Simulation summary

[AM05] YPt2Cu intermetallic [P4/mmm, tetragonal], using the YPt2Pd cell parameters: density of states N(E) averaged over approximately EF ± 0.2 eV = 0.189 states/eV per atom, ⟨vF⟩ = 6.854 10⁵ m/s
[r2SCAN-L] strontium palladium antimonide SrPdSb [P-6m2, hexagonal], under uniaxial strain of +3% in the [1-100] direction: density of states N(E) averaged over approximately EF ± 0.2 eV = 0.544 states/eV per atom, ⟨vF⟩ = 5.595 10⁵ m/s, energy difference ΔE with respect to the unstrained lattice = 6.570 meV atom⁻¹, stress along the uniaxial loading direction (positive for tension) = 2.411 GPa